Crystal & Symmetry & Theory & Result \\
\hline
SnSc2Te4 & #12 & r2SCAN+rVV10 & u_rms(Sc) along a at 298 K 0.120 angstrom; root-mean-square displacement of scandium atoms along b at 298 K 0.109 angstrom; root-mean-square displacement of scandium along the c axis at 298 K 0.107 angstrom; u_rms(Sn) along a at 298 K 0.136 angstrom; root-mean-square displacement of tin atoms along b at 298 K 0.125 angstrom; root-mean-square displacement of tin along the c axis at 298 K 0.144 angstrom \\
SnRhTe & #14 & r²SCAN & u_rms(Rh) along a at 298 K 0.067 angstrom; root-mean-square displacement of rhodium atoms along b at 298 K 0.064 angstrom; root-mean-square displacement of rhodium along the c axis at 298 K 0.067 angstrom; u_rms(Sn) along a at 298 K 0.077 angstrom; root-mean-square displacement of tin atoms along b at 298 K 0.075 angstrom; root-mean-square displacement of tin along the c axis at 298 K 0.075 angstrom \\
α-MnF4 & - & r2SCAN+U & root-mean-square displacement of manganese along the c axis at 298 K 0.108 angstrom; √⟨u_⊥c²⟩ of Mn at 298 K 0.082 angstrom; root-mean-square displacement of fluorine along the c axis at 298 K 0.128 angstrom; √⟨u_⊥c²⟩ of F at 298 K 0.120 angstrom \\
MnY4OSe6 & #186 & r²SCAN & root-mean-square displacement of yttrium along the c axis at 298 K 0.095 angstrom; √⟨u_⊥c²⟩ of Y at 298 K 0.135 angstrom; root-mean-square displacement of manganese along the c axis at 298 K 0.108 angstrom; √⟨u_⊥c²⟩ of Mn at 298 K 0.112 angstrom; root-mean-square displacement of oxygen along the c axis at 298 K 0.085 angstrom; √⟨u_⊥c²⟩ of O at 298 K 0.087 angstrom \\
Al2Ca3O6 & #139 & r²SCAN & root-mean-square displacement of calcium along the c axis at 298 K 0.070 angstrom; √⟨u_⊥c²⟩ of Ca at 298 K 0.079 angstrom; root-mean-square displacement of aluminum along the c axis at 298 K 0.060 angstrom; √⟨u_⊥c²⟩ of Al at 298 K 0.060 angstrom; root-mean-square displacement of oxygen along the c axis at 298 K 0.090 angstrom; √⟨u_⊥c²⟩ of O at 298 K 0.082 angstrom \\
BaSc2P4O14 & #2 & r²SCAN & u_rms(P) along a at 298 K 0.080 angstrom; root-mean-square displacement of phosphorus atoms along b at 298 K 0.076 angstrom; root-mean-square displacement of phosphorus along the c axis at 298 K 0.075 angstrom; u_rms(O) along a at 298 K 0.102 angstrom; root-mean-square displacement of oxygen atoms along b at 298 K 0.100 angstrom; root-mean-square displacement of oxygen along the c axis at 298 K 0.097 angstrom \\
BeCdSe2 & #26 & r²SCAN & u_rms(Cd) along a at 298 K 0.123 angstrom; root-mean-square displacement of cadmium atoms along b at 298 K 0.117 angstrom; root-mean-square displacement of cadmium along the c axis at 298 K 0.117 angstrom; u_rms(Be) along a at 298 K 0.115 angstrom; root-mean-square displacement of beryllium atoms along b at 298 K 0.110 angstrom; root-mean-square displacement of beryllium along the c axis at 298 K 0.106 angstrom \\
Al3Ga2O8 & #12 & r²SCAN & u_rms(O) along a at 298 K 0.072 angstrom; root-mean-square displacement of oxygen atoms along b at 298 K 0.066 angstrom; root-mean-square displacement of oxygen along the c axis at 298 K 0.067 angstrom \\
MgSeO3 & #62 & r²SCAN & u_rms(Mg) along a at 298 K 0.082 angstrom; root-mean-square displacement of magnesium atoms along b at 298 K 0.079 angstrom; root-mean-square displacement of magnesium along the c axis at 298 K 0.081 angstrom; u_rms(Se) along a at 298 K 0.065 angstrom; root-mean-square displacement of selenium atoms along b at 298 K 0.071 angstrom; root-mean-square displacement of selenium along the c axis at 298 K 0.063 angstrom \\
Mg2B25 & P-4n2 & r²SCAN & root-mean-square displacement of magnesium along the c axis at 298 K 0.090 angstrom; √⟨u_⊥c²⟩ of Mg at 298 K 0.081 angstrom; root-mean-square displacement of boron along the c axis at 298 K 0.059 angstrom; √⟨u_⊥c²⟩ of B at 298 K 0.057 angstrom \\
FeSbO4 & Cmmm & r2SCAN+U & u_rms(Fe) along a at 298 K 0.065 angstrom; root-mean-square displacement of iron atoms along b at 298 K 0.066 angstrom; root-mean-square displacement of iron along the c axis at 298 K 0.056 angstrom; u_rms(Sb) along a at 298 K 0.051 angstrom; root-mean-square displacement of antimony atoms along b at 298 K 0.059 angstrom; root-mean-square displacement of antimony along the c axis at 298 K 0.045 angstrom \\
TaSr2N3 & #15 & r²SCAN & u_rms(Sr) along a at 298 K 0.105 angstrom; root-mean-square displacement of strontium atoms along b at 298 K 0.083 angstrom; root-mean-square displacement of strontium along the c axis at 298 K 0.087 angstrom; u_rms(Ta) along a at 298 K 0.066 angstrom; root-mean-square displacement of tantalum atoms along b at 298 K 0.067 angstrom; root-mean-square displacement of tantalum along the c axis at 298 K 0.066 angstrom \\